At the PET-OMAD-S (machine-learned potential) level, monoclinic K₂N₂Cl (#12) shows a volume of the unit cell (Z = 2) of 233.0 Å³.

At the DFT-r2SCAN level, cubic LuGaO₃ (#221) shows a unit-cell volume (Z = 1) of 54.06 Å³ and a volume per atom of 10.81 Å³.

According to r2SCAN+rVV10, monoclinic AgAu₅Se₃ (#12) has a unit cell volume of 3180 Å³ and a number of formula units Z of 16.

At the revTPSS level, Tl6SI4 (P4/mnc) shows a cell volume V of 830.3 Å³ and a number of atoms in the cell of 22.

At the DFT-PBEsol level, Sn3O4 (Pbam) shows a volume of the conventional unit cell of 221.3 Å³ and a number of formula units Z of 2.

According to DFT-HSE06, tetragonal HfW₂N (#129) has a unit cell volume of 110.6 Å³ and a number of formula units Z of 2.

According to rev-vdW-DF2, triclinic PtGeI₄Br₂ (#1) has a volume of the conventional unit cell (8 atoms) of 265.8 Å³ and a volume per atom of 33.23 Å³.

At the DFT-r2SCAN level, orthorhombic Sr₂Au₃Ga (#25) shows a unit cell volume of 151.2 Å³ and a number of atoms in the cell of 6.

At the HSE06+D3 level, monoclinic GeAsS₃F (#12) shows a cell volume (48 atoms) of 1060 Å³ and a volume per atom of 22.09 Å³.

At the DFT-HSE06 level, orthorhombic BaZn₂As₂ shows a cell volume V of 465.8 Å³ and a number of formula units Z of 4.

At the AM05 level, tetragonal CaZrIr₂ (#123) shows a cell volume (4 atoms) of 73.42 Å³ and a volume per atom of 18.36 Å³.

At the DFT-PBEsol level, RuCo2PtSi8 (Pmmm) shows a unit-cell volume (Z = 1) of 166.0 Å³ and a volume per atom of 13.83 Å³.

According to r2SCAN+rVV10, triclinic HgGa₄As₄Te (#1) has a unit cell volume (10 atoms) of 246.3 Å³.

According to r2SCAN+rVV10, tetragonal LiCr₄Se₅ (#87) has a cell volume V of 370.8 Å³, a number of atoms in the cell of 20 and a volume per atom of 18.54 Å³.

According to DFT-r2SCAN, cubic Ba₄Fe₃ZrO₁₂ (#204) has a conventional cell volume of 521.6 Å³, a number of atoms in the cell of 40 and a volume per atom of 13.04 Å³.

According to DFT-PBEsol, tetragonal CrMnAl (#107) has a volume of the conventional unit cell of 69.93 Å³, a number of atoms in the cell of 6 and a volume per atom of 11.66 Å³.

At the DFT-HSE06 level, TaPtAl (P63/mmc) shows a unit-cell volume (Z = 2) of 94.44 Å³.

At the PET-OMAD-S (machine-learned potential) level, orthorhombic Zr₃Pd₄BiAs₃ (#23) shows a cell volume V of 460.2 Å³ and a number of atoms in the cell of 22.

At the MACE-MPA-0 (machine-learned potential) level, tetragonal RhCo₃Al₄ (#123) shows a conventional cell volume of 96.70 Å³, a number of atoms in the cell of 8 and a volume per atom of 12.09 Å³.

According to r2SCAN+rVV10, orthorhombic K₂LiAlBi₂ (#72) has a volume of the conventional unit cell of 748.8 Å³ and a number of atoms in the cell of 24.

At the r2SCAN+rVV10 level, LiLa2Te3 (Immm) shows a conventional cell volume (Z = 2) of 389.0 Å³.

According to DFT-PBEsol, Sr2HfGeO6 (Fm-3m) has a unit cell volume (40 atoms) of 487.0 Å³.

According to PET-OMAD-S (machine-learned potential), rhombohedral Al₅N₃As₂ (#160) has a conventional cell volume (hexagonal axes) of 422.2 Å³, a number of atoms in the cell of 30 and a volume per atom of 14.07 Å³.

According to DFT-r2SCAN, orthorhombic HfTa₂Ge₆ (#21) has a volume of the conventional unit cell of 295.9 Å³ and a number of formula units Z of 2.

According to DFT-HSE06, tetragonal Cd₂OSe (#122) has a cell volume V of 345.8 Å³, a number of atoms in the cell of 16 and a volume per atom of 21.61 Å³.

At the r2SCAN+rVV10 level, rhombohedral Cs₈H₃Br₄Cl (#166) shows a unit-cell volume (hexagonal axes, Z = 3) of 1955 Å³.

According to DFT-PBE, Sc2CO (R-3m) has a cell volume V (hexagonal axes, Z = 3) of 144.8 Å³.

According to DFT-PBEsol, rhombohedral Ti₃Co₃Al₂ (#155) has a unit cell volume (hexagonal axes, Z = 3) of 316.9 Å³.

According to DFT-r2SCAN, hexagonal CdTi (#187) has a cell volume V of 114.4 Å³, a number of atoms in the cell of 6 and a volume per atom of 19.07 Å³.

At the DFT-PBEsol level, cubic Rb₂CaHgF₆ (#225) shows a unit-cell volume (Z = 4) of 723.3 Å³.

According to r2SCAN+rVV10, triclinic Sb₄As₂Te₃ (#2) has a volume of the unit cell (Z = 8) of 2182 Å³.

According to MACE-MPA-0 (machine-learned potential), orthorhombic ZrNiGe₂Si₂ (#22) has a unit-cell volume of 375.5 Å³ and a number of formula units Z of 4.